We ran vdW-DF3-opt1 on Zn4Se2STe (No. 121) and found that its cell volume V is 366.8 Å³ and its number of formula units Z is 2.